Simulation summary

[r²SCAN+rVV10 with HSE06 band edges] wurtzite MgSe (space group P63mc), Br on Se's site, in the growth that favours it most: formation energy with the Fermi level at midgap = -0.22 eV
[r²SCAN+rVV10 with HSE06 band edges] AgScP2Se6 (space group P-31c), Se vacancy, in the growth that favours it most (remark: further charges may be stable): formation energy with the Fermi level at midgap = 1.01 eV
[r²SCAN+rVV10 with HSE06 band edges] CuZn2AlTe4 (space group No. 121), Co on the Zn site (CoZn), under the most favorable growth conditions for the defect: formation energy with the Fermi level at midgap = 0.33 eV
[r²SCAN with HSE06 band edges] Hf2RhIrAs2 (space group No. 6), Hf monovacancy (VHf), 1a site (0, 0, 0), most favorable growth conditions for the defect: formation energy with the Fermi level at midgap = 2.43 eV
[r²SCAN with HSE06 band edges] BaTiF6 (space group R-3m), Ta on Ti's site, in the growth that favours it most (remark: further charges may be stable; Its formation energy is below zero at every Fermi level, so either the crystal takes up this defect in bulk, or a competing phase that would limit it isn't listed): formation energy with the Fermi level at midgap = -1.91 eV
[r²SCAN+rVV10 with HSE06 band edges] HgCdS2 (space group No. 31), Cd-on-Hg antisite (CdHg), under the most favorable growth conditions for the defect: formation energy with the Fermi level at midgap = -0.09 eV
[r²SCAN+rVV10 with HSE06 band edges] SI2O6 (space group C2/c), interstitial H, in equilibrium with the phases into which the crystal would decompose: formation energy with the Fermi level at midgap = 1.10 eV
[r²SCAN with HSE06 band edges] SrCa4O5 (space group C2/m), Sr vacancy, in the growth that favours it most: formation energy with the Fermi level at midgap = 0.29 eV
[r²SCAN+rVV10 with HSE06 band edges] Sr2SnS4 (space group No. 40), F on the S site (FS), Wyckoff position 4b at (0.25, 0.07, 0.81), most favourable chemical potential limit for the defect: formation energy with the Fermi level at midgap = 1.03 eV
[r²SCAN with HSE06 band edges] V2O3(SeO4)2 (space group No. 15), F on the O site (F_O), 8f (0.15, 0.12, 0.91), at equilibrium with the competing phases the host would decompose into (remark: further charges may be stable): formation energy with the Fermi level at midgap = 0.01 eV
[r²SCAN with HSE06 band edges] gudmundite (FeSbS), Fe monovacancy (VFe), under the most favorable growth conditions for the defect (remark: further charges may be stable): formation energy with the Fermi level at midgap = 1.64 eV
[r²SCAN with HSE06 band edges] LaAs2P3 (space group No. 11), Se on the P site (SeP), at (0.28, 0.25, 0.93), Wyckoff 2e, for the growth condition that minimizes the defect's E_f (remark: further charges may be stable): formation energy with the Fermi level at midgap = 1.88 eV
[r²SCAN with HSE06 band edges] SrZr(PO4)2 (space group P-1), Zr on Sr's site, in the growth that favours it most (remark: further charges may be stable): formation energy with the Fermi level at midgap = 1.19 eV
[r²SCAN+rVV10 with HSE06 band edges] KDyS2 (space group No. 166), N on the S site (NS), under the most favorable growth conditions for the defect: formation energy with the Fermi level at midgap = 1.53 eV
[r²SCAN+rVV10 with HSE06 band edges] GaTeF (space group No. 6), interstitial H (H_i), under the most favorable growth conditions for the defect: formation energy with the Fermi level at midgap = 1.07 eV
[r²SCAN with HSE06 band edges] wurtz-stannite Ag2CdSiS4, N on the S site (NS), 2a site (0, 0.39, 0.87), most favorable growth conditions for the defect: formation energy with the Fermi level at midgap = 2.49 eV